Computed values

rhombohedral Ir4Ru [R-3m]
functional: HSE03
unit cell volume (hexagonal axes, 15 atoms): 207.9 Å³

Mg5CuAu4 [P4/mmm]
functional: r2SCAN
unit cell volume (10 atoms): 170.6 Å³

GaBPSb [I212121]
functional: B3PW91
unit cell volume: 303.5 Å³
number of formula units Z: 4

BeSnPSb [Cc]
functional: r2SCAN
unit cell volume: 378.5 Å³
number of atoms in the cell: 16
volume per atom: 23.66 Å³

tetragonal AuRh [I4_1/amd]
functional: optPBE-vdW
unit cell volume: 130.0 Å³
number of formula units Z: 4

MgCdHgSe3 [P-4m2]
functional: r2SCAN
unit cell volume (12 atoms): 338.2 Å³

Ga2Al2AsSb3 [R3m]
functional: PET-OMat-S (machine-learned potential)
unit cell volume (hexagonal axes): 686.6 Å³
number of atoms in the cell: 24

monoclinic V2SiO6 [C2/m]
functional: r²SCAN+U
unit cell volume: 211.3 Å³
number of formula units Z: 2